{"compound": "orthorhombic Li4GeO4 (lithium orthogermanate)", "space_group": "#63", "system": "CB electrons", "method": "r2SCAN with spin–orbit coupling", "thermoelectric power at 900 K and a carrier density of 1e+18 cm⁻³ [μV K⁻¹]": -568, "thermoelectric power at 900 K and a carrier density of 1e+19 cm⁻³ [μV K⁻¹]": -371, "thermoelectric power at 900 K and a carrier density of 1e+20 cm⁻³ [μV K⁻¹]": -184}
{"compound": "tetragonal GeS2 (germanium disulphide)", "space_group": "#122", "system": "hole-type charge carriers", "method": "HSE06 with spin–orbit coupling", "thermoelectric power at 900 K and a carrier density of 1e+18 cm⁻³ [μV K⁻¹]": 807, "thermoelectric power at 900 K and a carrier density of 1e+19 cm⁻³ [μV K⁻¹]": 609, "thermoelectric power at 900 K and a carrier density of 1e+20 cm⁻³ [μV K⁻¹]": 412, "thermoelectric power at 900 K and a carrier density of 1e+21 cm⁻³ [μV K⁻¹]": 222}
{"compound": "Na3OCl", "space_group": "Pm-3m", "system": "holes", "method": "HSE06 with spin–orbit coupling", "remark": "The holes are so heavy that they may hop rather than move in bands, which the calculation assumes", "thermoelectric power at 900 K and a carrier density of 1e+18 cm⁻³ [μV K⁻¹]": 934, "thermoelectric power at 900 K and a carrier density of 1e+19 cm⁻³ [μV K⁻¹]": 735, "thermoelectric power at 900 K and a carrier density of 1e+20 cm⁻³ [μV K⁻¹]": 537, "thermoelectric power at 900 K and a carrier density of 1e+21 cm⁻³ [μV K⁻¹]": 339}
{"compound": "trigonal Cd2MgO3", "space_group": "#164", "system": "hole-type charge carriers", "method": "HSE06 with spin–orbit coupling", "thermoelectric power at 900 K and a carrier density of 1e+18 cm⁻³ [μV K⁻¹]": 879, "thermoelectric power at 900 K and a carrier density of 1e+19 cm⁻³ [μV K⁻¹]": 681, "thermoelectric power at 900 K and a carrier density of 1e+20 cm⁻³ [μV K⁻¹]": 483, "thermoelectric power at 900 K and a carrier density of 1e+21 cm⁻³ [μV K⁻¹]": 285}
{"compound": "C6H6CdN4O4", "space_group": "P-1", "system": "holes", "method": "HSE06 with spin–orbit coupling", "remark": "The holes are so heavy that they may hop rather than move in bands, which the calculation assumes", "thermoelectric power at 900 K and a carrier density of 1e+18 cm⁻³ [μV K⁻¹]": 756, "thermoelectric power at 900 K and a carrier density of 1e+19 cm⁻³ [μV K⁻¹]": 558, "thermoelectric power at 900 K and a carrier density of 1e+20 cm⁻³ [μV K⁻¹]": 359, "thermoelectric power at 900 K and a carrier density of 1e+21 cm⁻³ [μV K⁻¹]": 158}
{"compound": "marcasite-type iron diselenide", "space_group": "#58", "system": "hole-type charge carriers", "method": "r2SCAN with spin–orbit coupling", "remark": "The undoped crystal's own electrons and holes change the coefficient by 10 μV/K or more up to 10¹⁸ per cm³ at 600 K and up to 10¹⁹ at 900 K, and the second set's often at heavier doping and lower temperature too. Those values hang on the gap, and on giving electrons and holes the same relaxation time. r2SCAN usually makes a gap too narrow", "thermoelectric power at 900 K and a carrier density of 1e+18 cm⁻³ [μV K⁻¹]": 3, "thermoelectric power at 900 K and a carrier density of 1e+19 cm⁻³ [μV K⁻¹]": 377, "thermoelectric power at 900 K and a carrier density of 1e+20 cm⁻³ [μV K⁻¹]": 379, "thermoelectric power at 900 K and a carrier density of 1e+21 cm⁻³ [μV K⁻¹]": 214}
{"compound": "Ag2ZnSiTe4", "space_group": "I-42m", "system": "holes", "method": "r2SCAN with spin–orbit coupling", "remark": "The undoped crystal's own electrons and holes change the coefficient by 10 μV/K or more up to 10¹⁸ per cm³ at 600 K and up to 10¹⁹ at 900 K, and the second set's often at heavier doping and lower temperature too. Those values, of which some even have their sign reversed, hang on the gap, and on giving electrons and holes the same relaxation time. r2SCAN usually makes a gap too narrow. HSE06 gives these bands a gap of 0.75 eV", "thermoelectric power at 900 K and a carrier density of 1e+18 cm⁻³ [μV K⁻¹]": -102, "thermoelectric power at 900 K and a carrier density of 1e+19 cm⁻³ [μV K⁻¹]": 228, "thermoelectric power at 900 K and a carrier density of 1e+20 cm⁻³ [μV K⁻¹]": 259, "thermoelectric power at 900 K and a carrier density of 1e+21 cm⁻³ [μV K⁻¹]": 122}
{"compound": "normal spinel magnesium thioindate", "system": "hole-type charge carriers", "method": "r2SCAN with spin–orbit coupling", "thermoelectric power at 900 K and a carrier density of 1e+18 cm⁻³ [μV K⁻¹]": 860, "thermoelectric power at 900 K and a carrier density of 1e+19 cm⁻³ [μV K⁻¹]": 662, "thermoelectric power at 900 K and a carrier density of 1e+20 cm⁻³ [μV K⁻¹]": 463, "thermoelectric power at 900 K and a carrier density of 1e+21 cm⁻³ [μV K⁻¹]": 264}
{"compound": "monoclinic MgTi2O10P2", "space_group": "#14", "system": "CB electrons", "method": "r2SCAN with spin–orbit coupling", "remark": "The electrons are so heavy that they may hop rather than move in bands, which the calculation assumes", "thermoelectric power at 900 K and a carrier density of 1e+18 cm⁻³ [μV K⁻¹]": -807, "thermoelectric power at 900 K and a carrier density of 1e+19 cm⁻³ [μV K⁻¹]": -608, "thermoelectric power at 900 K and a carrier density of 1e+20 cm⁻³ [μV K⁻¹]": -410, "thermoelectric power at 900 K and a carrier density of 1e+21 cm⁻³ [μV K⁻¹]": -213}
{"compound": "trigonal WAlYO6", "space_group": "#163", "system": "hole-type charge carriers", "method": "r2SCAN with spin–orbit coupling", "thermoelectric power at 900 K and a carrier density of 1e+18 cm⁻³ [μV K⁻¹]": 861, "thermoelectric power at 900 K and a carrier density of 1e+19 cm⁻³ [μV K⁻¹]": 663, "thermoelectric power at 900 K and a carrier density of 1e+20 cm⁻³ [μV K⁻¹]": 464, "thermoelectric power at 900 K and a carrier density of 1e+21 cm⁻³ [μV K⁻¹]": 268}
{"compound": "monoclinic V3AlO9", "space_group": "#15", "system": "CB electrons", "method": "r2SCAN with spin–orbit coupling", "remark": "The electrons are so heavy that they may hop rather than move in bands, which the calculation assumes", "thermoelectric power at 900 K and a carrier density of 1e+18 cm⁻³ [μV K⁻¹]": -789, "thermoelectric power at 900 K and a carrier density of 1e+19 cm⁻³ [μV K⁻¹]": -590, "thermoelectric power at 900 K and a carrier density of 1e+20 cm⁻³ [μV K⁻¹]": -392, "thermoelectric power at 900 K and a carrier density of 1e+21 cm⁻³ [μV K⁻¹]": -194}
{"compound": "orthorhombic MoMg3N4", "space_group": "#31", "system": "CB electrons", "method": "r2SCAN with spin–orbit coupling", "thermoelectric power at 900 K and a carrier density of 1e+18 cm⁻³ [μV K⁻¹]": -829, "thermoelectric power at 900 K and a carrier density of 1e+19 cm⁻³ [μV K⁻¹]": -631, "thermoelectric power at 900 K and a carrier density of 1e+20 cm⁻³ [μV K⁻¹]": -432, "thermoelectric power at 900 K and a carrier density of 1e+21 cm⁻³ [μV K⁻¹]": -232}
{"compound": "HoSF", "space_group": "P4/nmm", "system": "electrons", "method": "r2SCAN with spin–orbit coupling", "thermoelectric power at 900 K and a carrier density of 1e+18 cm⁻³ [μV K⁻¹]": -528, "thermoelectric power at 900 K and a carrier density of 1e+19 cm⁻³ [μV K⁻¹]": -331, "thermoelectric power at 900 K and a carrier density of 1e+20 cm⁻³ [μV K⁻¹]": -150}
{"compound": "monoclinic ordered CuBSe1.5S0.5", "space_group": "#5", "system": "CB electrons", "method": "r2SCAN with spin–orbit coupling", "thermoelectric power at 900 K and a carrier density of 1e+18 cm⁻³ [μV K⁻¹]": -609, "thermoelectric power at 900 K and a carrier density of 1e+19 cm⁻³ [μV K⁻¹]": -413, "thermoelectric power at 900 K and a carrier density of 1e+20 cm⁻³ [μV K⁻¹]": -235, "thermoelectric power at 900 K and a carrier density of 1e+21 cm⁻³ [μV K⁻¹]": -102}
{"compound": "tetragonal Bi2PrO4I", "space_group": "#123", "system": "hole-type charge carriers", "method": "r2SCAN with spin–orbit coupling", "thermoelectric power at 900 K and a carrier density of 1e+18 cm⁻³ [μV K⁻¹]": 727, "thermoelectric power at 900 K and a carrier density of 1e+19 cm⁻³ [μV K⁻¹]": 538, "thermoelectric power at 900 K and a carrier density of 1e+20 cm⁻³ [μV K⁻¹]": 341, "thermoelectric power at 900 K and a carrier density of 1e+21 cm⁻³ [μV K⁻¹]": 154}
{"compound": "tetragonal ordered CuIn0.5Ga0.5S2", "space_group": "#121", "system": "CB electrons", "method": "HSE06 with spin–orbit coupling", "thermoelectric power at 900 K and a carrier density of 1e+18 cm⁻³ [μV K⁻¹]": -423, "thermoelectric power at 900 K and a carrier density of 1e+19 cm⁻³ [μV K⁻¹]": -233, "thermoelectric power at 900 K and a carrier density of 1e+20 cm⁻³ [μV K⁻¹]": -94}
{"compound": "orthorhombic NaMgF3 (sodium magnesium trifluoride)", "space_group": "#62", "system": "CB electrons", "method": "HSE06 with spin–orbit coupling", "thermoelectric power at 900 K and a carrier density of 1e+18 cm⁻³ [μV K⁻¹]": -558, "thermoelectric power at 900 K and a carrier density of 1e+19 cm⁻³ [μV K⁻¹]": -361, "thermoelectric power at 900 K and a carrier density of 1e+20 cm⁻³ [μV K⁻¹]": -175}
{"compound": "orthorhombic Ta6BaO16", "space_group": "#38", "system": "hole-type charge carriers", "method": "HSE06 with spin–orbit coupling", "thermoelectric power at 900 K and a carrier density of 1e+18 cm⁻³ [μV K⁻¹]": 745, "thermoelectric power at 900 K and a carrier density of 1e+19 cm⁻³ [μV K⁻¹]": 546, "thermoelectric power at 900 K and a carrier density of 1e+20 cm⁻³ [μV K⁻¹]": 349, "thermoelectric power at 900 K and a carrier density of 1e+21 cm⁻³ [μV K⁻¹]": 162}
{"compound": "monoclinic MoZnCa2O6", "space_group": "#14", "system": "hole-type charge carriers", "method": "r2SCAN with spin–orbit coupling", "thermoelectric power at 900 K and a carrier density of 1e+18 cm⁻³ [μV K⁻¹]": 873, "thermoelectric power at 900 K and a carrier density of 1e+19 cm⁻³ [μV K⁻¹]": 674, "thermoelectric power at 900 K and a carrier density of 1e+20 cm⁻³ [μV K⁻¹]": 476, "thermoelectric power at 900 K and a carrier density of 1e+21 cm⁻³ [μV K⁻¹]": 277}
{"compound": "Ba3CaGe2O6", "space_group": "P-3m1", "system": "holes", "method": "r2SCAN with spin–orbit coupling", "thermoelectric power at 900 K and a carrier density of 1e+18 cm⁻³ [μV K⁻¹]": 673, "thermoelectric power at 900 K and a carrier density of 1e+19 cm⁻³ [μV K⁻¹]": 475, "thermoelectric power at 900 K and a carrier density of 1e+20 cm⁻³ [μV K⁻¹]": 282, "thermoelectric power at 900 K and a carrier density of 1e+21 cm⁻³ [μV K⁻¹]": 119}
{"compound": "trigonal SrGeWO6", "space_group": "#149", "system": "hole-type charge carriers", "method": "HSE06 with spin–orbit coupling", "thermoelectric power at 900 K and a carrier density of 1e+18 cm⁻³ [μV K⁻¹]": 905, "thermoelectric power at 900 K and a carrier density of 1e+19 cm⁻³ [μV K⁻¹]": 707, "thermoelectric power at 900 K and a carrier density of 1e+20 cm⁻³ [μV K⁻¹]": 509, "thermoelectric power at 900 K and a carrier density of 1e+21 cm⁻³ [μV K⁻¹]": 311}
{"compound": "GaAl2N3", "space_group": "Cc", "system": "holes", "method": "HSE06 with spin–orbit coupling", "thermoelectric power at 900 K and a carrier density of 1e+18 cm⁻³ [μV K⁻¹]": 822, "thermoelectric power at 900 K and a carrier density of 1e+19 cm⁻³ [μV K⁻¹]": 624, "thermoelectric power at 900 K and a carrier density of 1e+20 cm⁻³ [μV K⁻¹]": 426, "thermoelectric power at 900 K and a carrier density of 1e+21 cm⁻³ [μV K⁻¹]": 230}
{"compound": "monoclinic KAlF4 (potassium aluminium tetrafluoride)", "space_group": "#11", "system": "hole-type charge carriers", "method": "r2SCAN with spin–orbit coupling", "remark": "The holes are so heavy that they may hop rather than move in bands, which the calculation assumes", "thermoelectric power at 900 K and a carrier density of 1e+18 cm⁻³ [μV K⁻¹]": 869, "thermoelectric power at 900 K and a carrier density of 1e+19 cm⁻³ [μV K⁻¹]": 671, "thermoelectric power at 900 K and a carrier density of 1e+20 cm⁻³ [μV K⁻¹]": 472, "thermoelectric power at 900 K and a carrier density of 1e+21 cm⁻³ [μV K⁻¹]": 273}
{"compound": "cubic ordered Sn0.5Si0.5F3", "space_group": "#225", "system": "hole-type charge carriers", "method": "HSE06 with spin–orbit coupling", "thermoelectric power at 900 K and a carrier density of 1e+18 cm⁻³ [μV K⁻¹]": 827, "thermoelectric power at 900 K and a carrier density of 1e+19 cm⁻³ [μV K⁻¹]": 628, "thermoelectric power at 900 K and a carrier density of 1e+20 cm⁻³ [μV K⁻¹]": 430, "thermoelectric power at 900 K and a carrier density of 1e+21 cm⁻³ [μV K⁻¹]": 228}